Simulation summary

1. La2PtO2 in I4/mmm: SevenNet-l3i5 (machine-learned potential) lowest Γ-point phonon frequency excluding acoustic modes (imaginary reported as negative) 22.85 cm-1
2. monoclinic TaNbAsP in Pc, monoclinic, +1.5% biaxial strain in the (010) plane, other dimensions held: SevenNet-l3i5 (machine-learned potential) lowest Γ-point phonon frequency excluding acoustic modes (imaginary reported as negative) 92.44 cm-1
3. monoclinic AlPS$_2$Se$_2$ in C2, monoclinic: GGA-PBEsol lowest Γ-point phonon frequency excluding acoustic modes (imaginary reported as negative) 58.94 cm-1, one-third of the trace of the high-frequency dielectric tensor 6.274, lattice thermal conductivity at 300 K, averaged over x, y and z 3.116 W/m-K, orientation-averaged phonon thermal conductivity at 300 K for isotopically pure material 3.168 W/m-K, n$_∞$ (orientational average) 2.505
4. Mo3Co2Ni in P-6m2: r²SCAN lowest Γ-point phonon frequency excluding acoustic modes (imaginary reported as negative) 65.75 cm-1
5. cubic VRu$_2$Si in Fm-3m, cubic: r²SCAN (remark: not the ground state) lowest Γ-point phonon frequency excluding acoustic modes (imaginary reported as negative) 257.8 cm-1
6. Co2TaAl3 in Cmmm: GGA-PBEsol lowest Γ-point phonon frequency excluding acoustic modes (imaginary reported as negative) 73.01 cm-1
7. monoclinic Bi$_3$SbO$_2$Te$_4$ in Cm, monoclinic: MACE-MPA-0+D3(BJ) (machine-learned potential) lowest Γ-point phonon frequency excluding acoustic modes (imaginary reported as negative) 33.00 cm-1
8. trigonal ZrTiAs$_2$ in P-3m1, trigonal: DFT-LDA lowest Γ-point phonon frequency excluding acoustic modes (imaginary reported as negative) 74.96 cm-1